Calculated properties

* SrSm2O4 [Fd-3m, cubic], temperature: 600, mass of: Sr, mass: 300.0: Boltzmann equation in r2SCAN, with Sr's mass set to 300 average lattice thermal conductivity at 600 K (BTE, r2SCAN) with the atomic mass of one element changed 4.78 W m-1 K-1, lattice thermal conductivity along the most conductive direction at 600 K (BTE, r2SCAN, atomic mass of one element changed) 4.78 W m-1 K-1, minimum over directions of the lattice thermal conductivity κ_l at 600 K from r2SCAN Boltzmann transport with mass substitution on one element 4.78 W m-1 K-1, κ_lat anisotropy ratio (max/min) at 600 K from the r2SCAN phonon BTE with mass substitution on a single element 1.00, direction-averaged κ_L at 600 K without isotope scattering (r2SCAN phonon BTE, modified atomic mass for one element) 4.80 W m-1 K-1, mean fractional linewidth ⟨Γ/ω⟩ at T = 600 K from the phonon BTE (r2SCAN, one element assigned a different mass) 4.74 %